Computed values

ZnCrPa2O8 (C2/m)
functional: r2SCAN
calculated band gap: 0.6 eV

orthorhombic ordered MgSe0.75S0.25 (Pmn2_1, #31), (100) surface plane, Mg2SeS termination above Mg2Se2, from the bulk band edges
functional: HSE06
surface ionization energy: 6.8 eV